Computed values

Calculations on WMo2C3 (space group P-62m) (species: O2 Si SiC) with r2SCAN meta-GGA yield an energy release (−ΔE) on reactive uptake of O2 of 6.03 eV per molecule, a first-step gravimetric O2 capacity of 10.6 %, an energy released on reacting with solid Si of 0.58 eV per Si atom, a first-step silicon uptake by weight of starting material of 21.8 %, an energy given off on taking up solid SiC of 0 eV per formula unit of SiC and a first-step gravimetric SiC capacity of 0.00 %.